formula	space group	method	result
InAgS2	No. 12	r²SCAN+D4	unit cell volume (8 atoms) 157.3 Å³
YbYV2O8	I-4m2	r²SCAN	unit-cell volume (24 atoms) 314.4 Å³
Co2MnGe2	No. 139	GGA-PBE	cell volume (10 atoms) 143.9 Å³
RuCoZr2Hf2Si4	No. 8	GGA-PBEsol	unit cell volume 319.5 Å³; number of atoms in the cell 20
CsCl-type LaCd	Pm-3m	GGA-PBEsol	volume of the conventional unit cell (Z = 1) 57.55 Å³
Ta2LaO6	No. 123	GGA-PBE	conventional cell volume 127.6 Å³; number of atoms in the cell 9
Ni5PdMn	No. 44	GGA-PBEsol	volume of the conventional unit cell 159.7 Å³; number of atoms in the cell 14
CoSnCl4F2	P-1	r²SCAN	cell volume V 166.3 Å³; number of formula units Z 1; volume per atom 20.79 Å³
ordered GaAs0.75P0.25	No. 215	r²SCAN	unit cell volume (8 atoms) 176.6 Å³; volume per atom 22.08 Å³
ZnCd2MgSO3	No. 6	r²SCAN+rVV10	conventional cell volume (8 atoms) 124.5 Å³
AsSbSeTe2	No. 44	GGA-PBEsol	unit-cell volume 533.0 Å³; number of atoms in the cell 20
BiNbO4	P32	r²SCAN	cell volume 354.8 Å³; number of atoms in the cell 18
PdS	P63/mmc	LDA	conventional cell volume (4 atoms) 61.53 Å³; volume per atom 15.38 Å³
ScLaO3	No. 156	SCAN	unit-cell volume 69.01 Å³; number of atoms in the cell 5
ordered Cd0.5Zn0.5Te0.5Se0.5	No. 160	Stillinger-Weber (force field)	volume of the unit cell (hexagonal axes, 12 atoms) 336.9 Å³
Al2S3	No. 167	LDA	volume of the unit cell (hexagonal axes) 508.2 Å³; number of formula units Z 6; volume per atom 16.94 Å³
CdCl2	No. 58	LAK	volume of the conventional unit cell (6 atoms) 153.3 Å³
AgCu7	No. 187	EAM (force field)	unit cell volume 100.8 Å³; number of atoms in the cell 8; volume per atom 12.60 Å³
LaFeO3	Pm-3m	MACE-MPA-0 (machine-learned potential)	unit-cell volume 61.73 Å³; number of atoms in the cell 5
NiPb2O3F	No. 129	r²SCAN+rVV10	volume of the unit cell 190.6 Å³; number of atoms in the cell 14; volume per atom 13.61 Å³
Co3Ni5O16	No. 166	r²SCAN	unit-cell volume (hexagonal axes) 725.0 Å³; number of formula units Z 3
V5MnFe4	P4/mmm	GGA-PBEsol	cell volume V (10 atoms) 114.2 Å³
Tl4SbAsBi2	No. 82	r²SCAN	volume of the unit cell 599.1 Å³; number of formula units Z 2
ZrCdO3	No. 62	GGA-PBEsol	volume of the unit cell (20 atoms) 250.9 Å³